DFT results

DFT-PBEsol run on matlockite-type SrFBr finished: wavenumber of the lowest-lying optical phonon at the Brillouin zone centre (negative if imaginary) = 90.94 cm⁻¹, directionally averaged linear coefficient of thermal expansion (CTE) at 300 K = 23.12 10⁻⁶/K, thermodynamic Grüneisen parameter γth at 300 K = 1.688, constant-pressure heat capacity (Cp) at 300 K = 73.23 J/(mol K), S at 298.15 K = 107.85 J/(mol K)
PBEsol, quasi-harmonic to first order, at constant pressure, with the electrons' part, if any run on LuMn2B6 (space group Immm) finished: heat capacity at constant pressure at 300 K by PBEsol = 147.6 J/(mol K)
DFT-PBEsol run on TiRuRhAl (space group P4mm, tetragonal) finished: S at 298.15 K = 102.20 J/(mol K)
PET-MAD, by thermodynamic integration run on HfCu2P2 (space group P-3m1, trigonal) finished: m.p. (universal ML force field) = 1800 K, heat of fusion by a universal potential = 119.0 kJ/mol, volume change on melting (universal potential) = 3.3 %